Computed values

LiZnPS4 (lithium zinc thiophosphate) (I-4, no. 82)
functional: r2SCAN+rVV10
magnetic moment: 0.00 μB per formula unit

IF7 (iodine heptafluoride) (Aea2, no. 41)
functional: r2SCAN+rVV10
magnetic moment: 0.00 μB per formula unit

MgCdCoAs2O8 (P1, no. 1)
functional: r²SCAN
remark: another spin order may be lower
magnetic moment: 3.00 μB per formula unit

Fe5CoPd2Ni2 (P4/mmm, no. 123)
functional: GGA-PBEsol
remark: another spin order may be lower
magnetic moment: 17.07 μB per formula unit

FeNiAs4 (P2/m, no. 10)
functional: r²SCAN
magnetic moment: 0.00 μB per formula unit

Zr3O5(SO4) (P-3)
functional: r²SCAN
magnetic moment: 0.00 μB per formula unit

AgS2 (C2/m)
functional: r2SCAN+rVV10
magnetic moment: 0.00 μB per formula unit

Hf6CoBe2 (Immm, no. 71)
functional: r²SCAN
magnetic moment: 0.00 μB per formula unit